Simulation summary

Crystal, Space group, Method, Result
TiPt₅Al, No. 123, r2SCAN, unit-cell volume (Z = 1) 108.9 Å³
Mg3Pd2CuGa3, P-62m, r2SCAN, unit-cell volume (9 atoms) 143.4 Å³
Ca₂BiMnO₆, No. 36, r2SCAN, unit-cell volume 580.0 Å³; number of formula units Z 4
alpha-B, -, PBEsol, unit-cell volume (hexagonal axes) 257.7 Å³; number of atoms in the cell 36; volume per atom 7.158 Å³